{"formula": "RhIn6Bi2", "sg": "P-62m", "xc": "r²SCAN+rVV10", "centre of gravity of the occupied Bi 6s states with respect to the Fermi energy [eV]": -10.77, "Bi 6p PDOS per atom integrated over occupied states": 3.2, "centre of gravity of the occupied Bi 6p states with respect to the Fermi energy [eV]": -2.96}
{"formula": "KEuGeS4", "sg": "P2_1", "xc": "r²SCAN+rVV10", "centre of gravity of the occupied Ge 4s states with respect to the Fermi energy [eV]": -9.78, "Ge 4p PDOS per atom integrated over occupied states": 2.2, "S 3p PDOS per atom integrated over occupied states": 4.7, "centre of gravity of the occupied S 3p states with respect to the Fermi energy [eV]": -1.84}
{"formula": "Y6SnAs3S2", "sg": "C2/m", "xc": "r²SCAN", "centre of gravity of the occupied As 4s states with respect to the Fermi energy [eV]": -11.14, "As 4p PDOS per atom integrated over occupied states": 4.0, "centre of gravity of the occupied As 4p states with respect to the Fermi energy [eV]": -3.04, "S 3p PDOS per atom integrated over occupied states": 4.8, "centre of gravity of the occupied S 3p states with respect to the Fermi energy [eV]": -4.88}
{"formula": "La4IrAsTe2", "sg": "P2/m", "xc": "r²SCAN+rVV10", "centre of gravity of the occupied Te 5p states with respect to the Fermi energy [eV]": -3.30}
{"formula": "AgMg2GeTe4", "sg": "I-42m", "xc": "r²SCAN+rVV10", "centre of gravity of the occupied Te 5s states with respect to the Fermi energy [eV]": -11.67, "Te 5p PDOS per atom integrated over occupied states": 4.8, "centre of gravity of the occupied Te 5p states with respect to the Fermi energy [eV]": -3.03}
{"formula": "Ag4TeS4", "sg": "I4/m", "xc": "r²SCAN", "centre of gravity of the occupied S 3p states with respect to the Fermi energy [eV]": -3.00}
{"formula": "MnSbTe3", "sg": "Pnma", "xc": "r²SCAN+rVV10", "centre of gravity of the occupied Te 5s states with respect to the Fermi energy [eV]": -11.36, "Te 5p PDOS per atom integrated over occupied states": 4.4, "centre of gravity of the occupied Te 5p states with respect to the Fermi energy [eV]": -2.93}
{"formula": "Pa2Se4Br", "sg": "Ima2", "xc": "r²SCAN+rVV10", "centre of gravity of the occupied Br 4p states with respect to the Fermi energy [eV]": -3.98}
{"formula": "Cs3Eu4Cl12", "sg": "Im-3", "xc": "r²SCAN+rVV10", "centre of gravity of the occupied Cl 3p states with respect to the Fermi energy [eV]": -4.11}
{"formula": "NaCuZrTe2S", "sg": "C2/m", "xc": "r²SCAN", "centre of gravity of the occupied Te 5p states with respect to the Fermi energy [eV]": -3.17, "S 3p PDOS per atom integrated over occupied states": 4.9, "centre of gravity of the occupied S 3p states with respect to the Fermi energy [eV]": -4.31}
{"formula": "AgSb4Se7", "sg": "P-3m1", "xc": "r²SCAN+rVV10", "centre of gravity of the occupied Se 4p states with respect to the Fermi energy [eV]": -3.10}
{"formula": "CaInBi", "sg": "Pnma", "xc": "r²SCAN+rVV10", "centre of gravity of the occupied Bi 6p states with respect to the Fermi energy [eV]": -2.44}